Computed values

According to r²SCAN+D4, GaGeS2 in P-3m1 has a conventional cell volume (Z = 2) of 172.0 Å³.

At the SevenNet-0 (machine-learned potential) level, Mg2ZnNiF8 in P-1 shows a conventional cell volume (Z = 1) of 139.2 Å³.

According to rSCAN, YNi2B2C in I4/mmm has a conventional cell volume (Z = 2) of 128.5 Å³ and a volume per atom of 10.71 Å³.

According to EAM (force field), Pd2Cu3 in I4/mmm (remark: doubtful: it relaxed to a cell whose proportions differ from the given one's by over 8%) has a conventional cell volume of 134.2 Å³ and a number of atoms in the cell of 10.